r2SCAN+rVV10 run on CH7NO (Pbca) finished: mean Bader basin volume (C) = 9.1 Å³, mean Bader basin volume (H) = 4.5 Å³, mean Bader basin volume (O) = 15.1 Å³, mean Bader basin volume (N) = 17.8 Å³
r2SCAN+rVV10 run on F-43m InP(100) on Pnnm RuP2(101) finished: work of separation = 2.18 J/m², shortest distance across = 2.11 Å, interface dipole = 0.706 eV
r2SCAN meta-GGA run on VNi₈B₂ (C2/m) finished: states at the Fermi level per eV per atom of its element (V 3d) = 0.92, states at the Fermi level per eV per atom of its element (Ni 3d) = 0.52, states at the Fermi level per eV per atom of its element (B 2p) = 0.17
HSE06 hybrid DFT run on MgPbP₂ (I-42d), +0.8% uniaxial strain along [001] finished: lattice constant a = 5.935 Å, lattice constant c = 11.93 Å, density = 4.639 g/cm³, mean distance to the nearest neighbour = 2.561 Å, shortest distance from Pb to its first shell of neighbours = 2.602 Å, longest distance from Pb to its first shell of neighbours = 2.602 Å
DFT (PBEsol) run on YFeC₂ (P4/nmm), on the lattice of LuFeC2 finished: net moment = 0.2 μB/atom
r2SCAN+U run on Cu3GaV4O14 (P1) finished: net moment = 0.1 μB/atom
r2SCAN meta-GGA run on Ti2Pt2GaSb (I-42d) finished: nearest neighbours (Ti–Pt) = 2.56 Å, nearest neighbours (Pt–Ga) = 2.60 Å, nearest neighbours (Pt–Sb) = 2.67 Å
r2SCAN+rVV10 run on CuNiMnTe₃ (P2₁/m) finished: sizes of spin moments (with spin-orbit coupling, Ni) = 0.48 μB, sizes of spin moments (with spin-orbit coupling, Mn) = 3.85 μB, net spin moment (with spin-orbit coupling) = 2.94 μB per formula unit
r2SCAN shifted to the HSE06 gap run on magnesium metavanadate (MgV₂O₆) (C2/m) finished: onset of direct absorption at 1 per μm = 4.42 eV, computed onset above band gap = 0.21 eV, onset of direct absorption at 10 per μm = 4.64 eV, direct absorption at 589 nm = 0.00 per μm, efficiency of an ideal solar cell 0.5 μm thick by direct absorption = 0.0 %
r2SCAN with HSE06 band edges run on Ba₃Sc₄O₉ (R-3m), Fe atom occupying a Sc lattice site, site 6c at 0 0 0.28 (remark: further charges may be stable) finished: zero phonon line (hole capture at charge -1) = 3.42 eV, relaxation energy (hole capture at charge -1) = 0.83 eV, mean phonon energy (hole capture at charge -1) = 69 meV, lower bound on the Huang Rhys factor (hole capture at charge -1) = 12.0, classical barrier to nonradiative capture (hole capture at charge -1) = 2.01 eV, emission peak if radiative (hole capture at charge -1) = 2.58 eV
r2SCAN meta-GGA run on perovskite yttrium scandate, Y 3d core level, reference: yttrium, in space group 194 finished: binding energy from the valence band top = 155.02 eV, binding energy shift = -0.78 eV, initial state part of the shift = -3.02 eV, screening part of the shift = 2.25 eV
HSE06 hybrid DFT run on tantala (Ta₂O₅) (Pmma), (203) slab, outermost layer 2 O, subsurface TaO₂, from the bulk band edges finished: surface electron affinity = 3.7 eV; vs measured: Ta2O5 (phase not stated): surface electron affinity = 3.3 eV
HSE06 hybrid DFT run on Ag₂Zn₃Al₃ (R32) finished: lowest optical phonon at the zone centre (negative if imaginary) = 59.50 cm⁻¹
r2SCAN+rVV10 run on Mo₂C(010) deposited on NiS(02-21) finished: work of separation = 3.25 J/m², shortest distance across = 1.90 Å, contact potential = -0.98 eV
DFT (PBEsol) run on CdHg₃Mg₄S₂Se₆ (Cm), -1% uniaxial strain along [010] (remark: doubtful: the gap is so narrow that the bands may be inverted) finished: hole mass (harmonic mean over directions) = 0.144 m_e
r2SCAN+rVV10 run on C₈H₁₈MnN₁₆O₆ (P-1) finished: distance to the next valence band of its spin = 0.15 eV, distance to the valence top of the other spin = 1.39 eV